Calculated properties

SG4 gives Ba1 Ge1 In4 Si2 [P4/mmm, tetragonal] a D(E) averaged from about 0.2 eV below to about 0.2 eV above EF of 0.410 states/eV per atom.
r²SCAN+D3(BJ) predicts that Hf3SSe3Te2 [P3m1] has a D(E) averaged from about 0.2 eV below to about 0.2 eV above EF of 0.157 states/eV per atom.
DFT (PBEsol) gives Ge2 Ni1 V2 [C2/m, monoclinic] (using the NiTi2Ge2 cell parameters) (remark: doubtful: the average over energy may be far from the value at the Fermi level itself, and can even change the other way) a D(E) averaged from about 0.2 eV below to about 0.2 eV above EF of 0.753 states/eV per atom.
DFT-LDA gives Nb1 Ni2 [P6/mmm, hexagonal] a D(E) averaged from about 0.2 eV below to about 0.2 eV above EF of 1.342 states/eV per atom and a mean magnitude of the group velocity on the Fermi surface of 3.217 10⁵ m/s.
rVV10 predicts that Mg2ZrRh4In [P4/mmm] (remark: doubtful: the average over energy may be far from the value at the Fermi level itself, and can even change the other way) has a D(E) averaged from about 0.2 eV below to about 0.2 eV above EF of 0.243 states/eV per atom.
DFT (PBEsol) predicts that Ag2 Cu1 Si1 Te4 [I-42m, tetragonal] has a D(E) averaged from about 0.2 eV below to about 0.2 eV above EF of 0.465 states/eV per atom.
DFT (PBEsol) predicts that B3 V2 [Cmcm, orthorhombic] (+1% [100] uniaxial strain) has a D(E) averaged from about 0.2 eV below to about 0.2 eV above EF of 0.393 states/eV per atom, an energy difference ΔE with respect to the unstrained lattice of 1.197 meV/atom and an applied uniaxial stress (σ > 0 for tension) of 4.569 GPa.
M06-SX gives BaMgIn3 [I-4m2] (+1% biaxial strain in the (001) plane) a D(E) averaged from about 0.2 eV below to about 0.2 eV above EF of 0.256 states/eV per atom, an energy difference ΔE with respect to the unstrained lattice of 0.851 meV/atom and an average in-plane normal stress (+ tensile, − compressive) of 0.423 GPa.
DFT (PBEsol) predicts that Co3 Pt5 Ti1 [Imm2, orthorhombic] (using the TiCo3Ni5 cell parameters) has a D(E) averaged from about 0.2 eV below to about 0.2 eV above EF of 0.863 states/eV per atom.
optPBE-vdW predicts that Fe1 Pd4 Pt4 [I4/mmm, tetragonal] has a D(E) averaged from about 0.2 eV below to about 0.2 eV above EF of 1.079 states/eV per atom, a spin polarization P close to the Fermi level of -10.75 % and a maximum local spin moment of 3.216 μ_B.
DFT-LDA predicts that La1 Mn1 Pb2 Ti1 [I-4m2, tetragonal] (remark: not the ground state; doubtful) has a D(E) averaged from about 0.2 eV below to about 0.2 eV above EF of 0.844 states/eV per atom, a spin polarization P close to the Fermi level of -14.87 %, a maximum local spin moment of 2.934 μ_B, a magnetocrystalline anisotropy K per atom (K > 0 for an easy axis) of 0.442 meV/atom, a MAE per unit volume (positive for easy-axis anisotropy) of 3.076 MJ/m³ and an orbital contribution to the magnetic moment of the most magnetic element of 0.060 μ_B.
DFT-LDA predicts that the Ag1 Cu2 Mg1 (1 0 0) surface [I4/mmm, tetragonal] (slab thickness = 7.7 Å) (remark: doubtful) has a D(E) averaged from about 0.2 eV below to about 0.2 eV above EF of 0.317 states/eV per atom.
HSE06 hybrid DFT gives Ba1 Cu2 Ni3 [P6/mmm, hexagonal] a D(E) averaged from about 0.2 eV below to about 0.2 eV above EF of 0.334 states/eV per atom, an arithmetic mean of the Voigt and Reuss shear moduli of 43.04 GPa, a Hill Young's modulus EH of 112.0 GPa, an elastic stiffness coefficient c11 of 139.8 GPa, an elastic stiffness coefficient c12 of 70.05 GPa and an elastic stiffness coefficient c13 of 60.41 GPa.
optB86b-vdW gives C1 Hf2 N3 Nb2 [P-3m1, trigonal] a D(E) averaged from about 0.2 eV below to about 0.2 eV above EF of 0.327 states/eV per atom.
optB88-vdW gives Al1 Ga2 In1 P4 [C2/m, monoclinic] a D(E) averaged from about 0.2 eV below to about 0.2 eV above EF of 0.344 states/eV per atom.
OFR2 predicts that Al3 Cu2 Pd1 [P4/mmm, tetragonal] has a D(E) averaged from about 0.2 eV below to about 0.2 eV above EF of 0.227 states/eV per atom.